First-principles data

Calculations on orthorhombic ZnMgCa (space group No. 62) with DFT (r2SCAN) yield a volume of the unit cell of 294.1 Å³ and a number of formula units Z of 4.